First-principles data

[DFT (PBEsol)] ordered Mg0.5Hg0.25Zn0.25S (space group R3m): lowest q = 0 optical phonon frequency ν_opt (minus sign if imaginary) = 26.62 1/cm